DFT results

## CuMnGaSe3 (Cm), at 300 K
DFT-r2SCAN results
phonon frequency below which 50% of the heat is carried: 31 1/cm
phonon frequency below which 90% of the heat is carried: 81 1/cm

## SmPdSi (Pnma)
DFT-r2SCAN results
bulk elastic modulus: 108 GPa

## amorphous Se-Ge (13 at.% Ge, balance Se)
r2SCAN+rVV10 results
remark: a learned potential made the glass
constant-volume specific heat (harmonic approximation, 100 K): 0.224 J g⁻¹ K⁻¹
constant-volume specific heat (harmonic approximation, 150 K): 0.265 J g⁻¹ K⁻¹
constant-volume specific heat (harmonic approximation, 200 K): 0.285 J g⁻¹ K⁻¹
constant-volume specific heat (harmonic approximation, 250 K): 0.296 J g⁻¹ K⁻¹
constant-volume specific heat (harmonic approximation, 300 K): 0.303 J g⁻¹ K⁻¹
constant-volume specific heat (harmonic approximation, 400 K): 0.310 J g⁻¹ K⁻¹

## orthorhombic YZr2F11 (Ibam)
DFT-r2SCAN results
calculated lowest direct bandgap: 6.69 eV

## CuNbS3 (Pnma)
DFT-r2SCAN results
remark: without LO-TO splitting
highest Γ-point phonon frequency: 436 1/cm

## tetragonal Rb4IrO4 (I4/m), neutral oxygen vacancy, supercell of 36 atoms
HSEsol results
remark: not the ground state
calculated gap between the highest occupied and lowest unoccupied levels: 0.369 eV
total magnetic moment per cell: 8 μ_B
max. atomic spin moment ms: 1.424 μ_B

## (0001)-oriented trigonal BiIr2O6 surface (P-31m)
DFT-r2SCAN results
Ead (intact H2, r2SCAN): -0.06 eV

## tetragonal Pd12CuBi3 (P4/mmm)
DFT-r2SCAN results
imaginary dielectric function ε2 (interband only) at 3 eV: 12
imaginary dielectric function ε2 (interband only) at 5 eV: 6.3